Crystal & Symmetry & System & Method & Result \\
\hline
Cu₂AgFrS₂ & No. 12 & ordered C2/m structure with 33% unlike-atom pairs & DFT (r2SCAN) & energy of formation -0.58 eV/atom \\
Zr5Au3S & P63/mcm & - & DFT (r2SCAN) & net moment 0.08 μB/atom \\
WZr₃Ti₂C₃ & No. 156 & - & DFT (PBEsol) & volume 14.7 Å³/atom \\
TaAg₃Te₄ & No. 215 & free holes & r²SCAN + spin-orbit coupling & Seebeck coefficient at 300 K (doping 1e+18 per cm³) 475 μV/K; Seebeck coefficient at 300 K (doping 1e+19 per cm³) 280 μV/K; Seebeck coefficient at 300 K (doping 1e+20 per cm³) 118 μV/K; Seebeck coefficient at 300 K (doping 1e+21 per cm³) 43 μV/K \\